DFT results

Crystal; Space group; Method; Vibrational free energy at 50 K [meV atom⁻¹]; Vibrational free energy at 100 K [meV atom⁻¹]; Vibrational free energy at 200 K [meV atom⁻¹]; Vibrational free energy at 298 K [meV atom⁻¹]; Vibrational free energy at 600 K [meV atom⁻¹]; Vibrational free energy at 1000 K [meV atom⁻¹]
AgMgPO₄; I4̄, No. 82; r²SCAN; 81; 78; 67; 48; -42; -213
Y-211 (BaY₂CuO₅); Pnma, No. 62; r²SCAN; 53; 51; 40; 20; -79; -267
L-antimony(III) oxide fluoride; -; r2SCAN+rVV10; 52; 48; 33; 9; -103; -308
CoGeTe₃; R3̄, No. 148; r2SCAN+rVV10; 27; 22; 0.0; -34; -179; -432
SrNiCoF6; P-31c; r2SCAN+U; 47; 44; 31; 9; -100; -302
BiMgO₃; R3, No. 146; r²SCAN; 58; 57; 47; 28; -65; -245
RbCaSb; P4/nmm, No. 129; r2SCAN+rVV10; 18; 9; -22; -64; -239; -531
KBa₄Bi₃O; I4/mcm, No. 140; r2SCAN+rVV10; 17; 8; -25; -70; -250; -550
FeSb₂O₆; P4₂/mnm, No. 136; r2SCAN+U; 72; 71; 64; 50; -27; -185
SrAlB₃O₇; Cmme, No. 67; r²SCAN; 110; 110; 106; 98; 44; -75
NASICON-type calcium titanium phosphate; -; r²SCAN; 93; 92; 85; 72; 0.0; -145
GaAlTeO₆; P4₂nm, No. 102; r²SCAN; 83; 82; 77; 66; -1; -144